DFT results

Within DFT-r2SCAN, Ta3SbS6 (Cm, No. 8) is found to have a conventional cell volume (Z = 2) of 407.6 Å³.

Within PET-OMAD-S (machine-learned potential), Ti2SnCaO6 (Amm2, No. 38) is found to have a conventional cell volume (Z = 2) of 250.2 Å³.

GeZr2C2Sn (I-4m2, No. 119) was studied in DFT-PBEsol, where its conventional cell volume equals 227.2 Å³, its number of formula units Z equals 2 and its volume per atom equals 18.93 Å³.

Within r²SCAN0, SnGeF6 (Fm-3m, No. 225) is found to have a conventional cell volume of 583.7 Å³, a number of formula units Z of 4 and a volume per atom of 18.24 Å³.

Within WC, Sn2Ag2Ba (I4/mmm, No. 139) is found to have a conventional cell volume (Z = 2) of 263.1 Å³ and a volume per atom of 26.31 Å³.

NiTiHf2 (P4/mmm, No. 123) was studied in DFT-r2SCAN, where its conventional cell volume (Z = 1) equals 70.19 Å³.

Within PET-OMat-S+D3(BJ) (machine-learned potential), LaAgCs2Cl6 (Fm-3m, No. 225) is found to have a conventional cell volume (40 atoms) of 1307 Å³.

Within DFT-PBEsol, orthorhombic perovskite NbRbO3 is found to have a conventional cell volume (10 atoms) of 134.4 Å³ and a volume per atom of 13.44 Å³.

Within DFT-PBEsol, AlPt2Ca (P4/mmm, No. 123) is found to have a conventional cell volume of 66.99 Å³ and a number of atoms in the cell of 4.

Within PET-OMat-S (machine-learned potential), Ta4Nb4MnFe (Cmmm) is found to have a conventional cell volume of 333.7 Å³ and a number of formula units Z of 2.

K2CoFe2O6 (C222) was studied in r²SCAN+U, where its conventional cell volume equals 377.3 Å³ and its number of formula units Z equals 2.

Tc4NbGe2 (P42/mnm, No. 136) was studied in DFT-r2SCAN, where its conventional cell volume (14 atoms) equals 215.5 Å³ and its volume per atom equals 15.39 Å³.

Within PBE+D3, Ga2ZnTe4 (C2, No. 5) is found to have a conventional cell volume of 423.9 Å³, a number of atoms in the cell of 14 and a volume per atom of 30.28 Å³.

CoV (Cmmm, No. 65) was studied in DFT (LDA), where its conventional cell volume (4 atoms) equals 43.71 Å³ and its volume per atom equals 10.93 Å³.

Within DFT-PBE, InMnO3 (R3m, No. 160) (remark: not the ground state) is found to have a conventional cell volume (hexagonal axes, Z = 3) of 182.6 Å³ and a volume per atom of 12.17 Å³.

Within HISS, Fe8B3C (P422) (remark: doubtful) is found to have a conventional cell volume of 114.6 Å³, a number of atoms in the cell of 12 and a volume per atom of 9.546 Å³.

MnCdS2 (P3m1, No. 156) was studied in DFT-PBEsol (remark: not the ground state), where its conventional cell volume equals 91.78 Å³ and its number of atoms in the cell equals 4.

Mo12NbZr4SbO48 (P3, No. 143) was studied in r²SCAN+rVV10, where its conventional cell volume (66 atoms) equals 995.3 Å³ and its volume per atom equals 15.08 Å³.

Al2AsP (Cm, No. 8) was studied in DFT-PBEsol, where its conventional cell volume equals 173.2 Å³ and its number of formula units Z equals 2.

Within PET-OMAD-S (machine-learned potential), PbHg2Se2Te (Immm) is found to have a conventional cell volume (12 atoms) of 316.0 Å³.

Within DFT-PBEsol, Nb2PbCaO6 (P4/mmm, No. 123) is found to have a conventional cell volume (Z = 1) of 129.0 Å³.

Within r²SCAN+U, NaFe5O8 (P-3c1) is found to have a conventional cell volume (56 atoms) of 616.6 Å³.

Nb4Al3MgSr8O24 (Pm-3m, No. 221) was studied in DFT-r2SCAN, where its conventional cell volume equals 481.6 Å³ and its number of formula units Z equals 1.

Within DFT-r2SCAN, Ga4Ru4La3 (I-43m, No. 217) is found to have a conventional cell volume (22 atoms) of 456.3 Å³ and a volume per atom of 20.74 Å³.